[r2SCAN+rVV10] monoclinic As4O2SeS3 [#8] (remark: doubtful: it includes the strain energy of another functional's geometry): mixing energy relative to As2OS2 and As2OSe2 in the C2/m structure = 6.414 meV per atom